Calculated properties

A15 Nb3Pt (space group Pm-3n, No. 223) by DFT-r2SCAN -> lowest zone-centre optic mode frequency (negative when imaginary) 56.23 cm⁻¹, coefficient of linear expansion at 300 K averaged over the three principal axes 6.413 10⁻⁶/K, Gruneisen gamma at 300 K 1.769, constant-pressure heat capacity at 300 K 99.36 J/(mol K), S_298.15 145.12 J/(mol K)
KYbSe2 (space group R-3m) by r2SCAN+rVV10 -> E above hull 0.0 meV per atom, cohesive energy 3.97 eV per atom, N(EF) 0.76 per eV per atom, bare Sommerfeld coefficient 7.20 mJ/(mol K²), D_calc 5.48 g/cm³, SOC-corrected formation energy -1.848 eV per atom
Ba3NiNb2O9 (space group P-3m1) by r2SCAN+U -> vibrational entropy S_vib at T = 50 K 24 J/(mol K), vibrational entropy S_vib at T = 100 K 93 J/(mol K), vibrational entropy S_vib at T = 200 K 232 J/(mol K), vibrational entropy S_vib at T = 298 K 344 J/(mol K), vibrational entropy S_vib at T = 600 K 576 J/(mol K), vibrational entropy S_vib at T = 1000 K 760 J/(mol K)
Ga16Mg13 (space group I-43m, No. 217) by DFT-r2SCAN -> E above hull 85 meV per atom, cohesive energy 2.41 eV per atom, N(EF) 0.38 per eV per atom, bare Sommerfeld coefficient 25.8 mJ/(mol K²), D_calc 4.34 g/cm³
CuFSe (space group C2/m, No. 12) by r2SCAN+rVV10 -> vibrational entropy S_vib at T = 50 K 11.7 J/(mol K), vibrational entropy S_vib at T = 100 K 34.2 J/(mol K), vibrational entropy S_vib at T = 200 K 72.3 J/(mol K), vibrational entropy S_vib at T = 298 K 99.0 J/(mol K), vibrational entropy S_vib at T = 600 K 149.4 J/(mol K), vibrational entropy S_vib at T = 1000 K 187.2 J/(mol K)
CuO8Pt3 (space group R-3m, No. 166) by r2SCAN+rVV10 -> vibrational entropy S_vib at T = 50 K 17 J/(mol K), vibrational entropy S_vib at T = 100 K 50 J/(mol K), vibrational entropy S_vib at T = 200 K 128 J/(mol K), vibrational entropy S_vib at T = 298 K 203 J/(mol K), vibrational entropy S_vib at T = 600 K 377 J/(mol K), vibrational entropy S_vib at T = 1000 K 522 J/(mol K)
CrF6NaTl2 (space group Fm-3m, No. 225) by r2SCAN+U -> Cv(50 K) 77 J/(mol K), Cv(100 K) 136 J/(mol K), Cv(200 K) 196 J/(mol K), Cv(298 K) 220 J/(mol K), Cv(600 K) 241 J/(mol K), Cv(1000 K) 246 J/(mol K)
HfLa3Se6 (space group Pnnm, No. 58) by r2SCAN+rVV10 -> E above hull 0.0 meV per atom, cohesive energy 5.71 eV per atom, N(EF) 0.22 per eV per atom, bare Sommerfeld coefficient 5.3 mJ/(mol K²), D_calc 6.79 g/cm³, SOC-corrected formation energy -2.146 eV per atom
Ti3VC2N2 (space group R-3m) by PBEsol+DMFT -> Sommerfeld constant 11.696 mJ/(mol K²)
As2FeSc4Zr2 (space group Amm2, No. 38) by PBEsol+DMFT -> Sommerfeld constant 34.362 mJ/(mol K²)
(11-20) GeRuTa surface (space group P-6m2, No. 187), 4.3 Å film by PBEsol+DMFT -> Sommerfeld constant 7.839 mJ/(mol K²)
Sr2Ga3Al (space group P-6m2) by DFT-r2SCAN -> E above hull 3 meV per atom, cohesive energy 3.14 eV per atom, N(EF) 0.41 per eV per atom, bare Sommerfeld coefficient 5.88 mJ/(mol K²), D_calc 4.34 g/cm³
C5MoSi3Ta (space group R3m, No. 160) by PBEsol+DMFT -> Sommerfeld constant 10.86 mJ/(mol K²)
barium trisulfide (BaS3) (space group Cmcm, No. 63) by DFT-r2SCAN -> lowest zone-centre optic mode frequency (negative when imaginary) 61.33 cm⁻¹, coefficient of linear expansion at 300 K averaged over the three principal axes 22.36 10⁻⁶/K, Gruneisen gamma at 300 K 1.215, constant-pressure heat capacity at 300 K 93.28 J/(mol K), S_298.15 143.72 J/(mol K)
NbRhTe2 (space group P2_1/c, No. 14) by r2SCAN+rVV10 -> E above hull 35 meV per atom, cohesive energy 4.91 eV per atom, N(EF) 0.32 per eV per atom, bare Sommerfeld coefficient 3.04 mJ/(mol K²), D_calc 7.78 g/cm³, SOC-corrected formation energy -0.504 eV per atom
Al7Co2Mg3 (space group C2/c, No. 15) by DFT-r2SCAN -> E above hull 66 meV per atom, cohesive energy 3.49 eV per atom, N(EF) 0.36 per eV per atom, bare Sommerfeld coefficient 10.1 mJ/(mol K²), D_calc 3.14 g/cm³
AuC2GeSc4 (space group P-6m2, No. 187) by DFT-r2SCAN -> E above hull 55 meV per atom, cohesive energy 5.56 eV per atom, N(EF) 0.33 per eV per atom, bare Sommerfeld coefficient 6.32 mJ/(mol K²), D_calc 5.89 g/cm³, SOC-corrected formation energy -0.729 eV per atom
TaN (space group P-62m) by DFT-r2SCAN -> specific heat capacity at 300 K 0.186 J g⁻¹ K⁻¹, electronic heat capacity 0.2 J/(mol K)
SrCrF5 (space group C2/c) by r2SCAN+U -> Cv(50 K) 33.6 J/(mol K), Cv(100 K) 76.3 J/(mol K), Cv(200 K) 125.3 J/(mol K), Cv(298 K) 147.0 J/(mol K), Cv(600 K) 166.6 J/(mol K), Cv(1000 K) 171.5 J/(mol K)
Ni3Pt5Si4 (space group I-42m) by PBEsol+DMFT -> Sommerfeld constant 14.09 mJ/(mol K²)
Ca(ClO2)2 (space group Ccce) by r2SCAN+rVV10 -> vibrational entropy S_vib at T = 50 K 9.8 J/(mol K), vibrational entropy S_vib at T = 100 K 40.6 J/(mol K), vibrational entropy S_vib at T = 200 K 105.7 J/(mol K), vibrational entropy S_vib at T = 298 K 156.1 J/(mol K), vibrational entropy S_vib at T = 600 K 261.1 J/(mol K), vibrational entropy S_vib at T = 1000 K 345.8 J/(mol K)
Cd2SeTe (space group I-42d, No. 122) by PET-OMAD-S (machine-learned potential) -> lowest zone-centre optic mode frequency (negative when imaginary) 35.03 cm⁻¹, coefficient of linear expansion at 300 K averaged over the three principal axes 4.441 10⁻⁶/K, Gruneisen gamma at 300 K 0.465, constant-pressure heat capacity at 300 K 97.08 J/(mol K), S_298.15 183.80 J/(mol K)
Al2AsBi3In2 (space group P-4m2, No. 115) by DFT-PBEsol -> lowest zone-centre optic mode frequency (negative when imaginary) 19.45 cm⁻¹, coefficient of linear expansion at 300 K averaged over the three principal axes 3.296 10⁻⁶/K, Gruneisen gamma at 300 K 0.353, constant-pressure heat capacity at 300 K 190.16 J/(mol K), S_298.15 343.04 J/(mol K)
C4CuHf6 (space group Cmcm, No. 63) by DFT-r2SCAN -> E above hull 1 meV per atom, cohesive energy 7.46 eV per atom, N(EF) 0.31 per eV per atom, bare Sommerfeld coefficient 7.9 mJ/(mol K²), D_calc 12.48 g/cm³, SOC-corrected formation energy -0.869 eV per atom